{"formula": "Ca2PtRhSi2", "sg": "P21/m", "case": "-1.5% biaxial strain in the (001) plane", "xc": "DFT-r2SCAN", "longest center-to-vertex distance in the Pt coordination polyhedron [angstrom]": 3.159, "εzz (z normal to the (001) plane) [%]": 1.088}